Crystal; Symmetry; Functional; Mean distance from the Pt site to its 12 nearest neighbours [Å]
Fe2Pt3Ni; C2/m; GGA-PBEsol; 2.659